Simulation summary

With the free ion's multiplets, we obtain for tetragonal Eu₂MoO₆ [I4̄2m, no. 121] an effective magnetic moment of the free f ion at 300 K of 3.1 μ_B.
With the free ion's multiplets, we obtain for KYbV2O7 [C2] an effective magnetic moment of the free f ion at 300 K of 4.5 μ_B.
Calculations on Sm2Bi [Pnma] with the free ion's multiplets yield an effective magnetic moment of the free f ion at 300 K of 1.6 μ_B.